DFT results

Crystal  Functional  Binding energy [meV/Å²]  Spacing [Å]  Interface dipole [eV]
bilayer with PtSTe on top of MoTeS  r2SCAN+rVV10  16.81  3.583  -0.261
bilayer with PtSeTe on top of WS2  r2SCAN+rVV10  15.8  3.63  -0.0796